Simulation summary

r2SCAN gives GaAl3BP5 (R3m) ((10-10) in-plane biaxial strain of +1%, no out-of-plane cell relaxation) a harmonic average of the effective mass of holes over crystal directions of 0.318 mₑ, a strain energy of 2.719 meV per atom and an average in-plane normal stress (+ tensile, − compressive) of 2.328 GPa.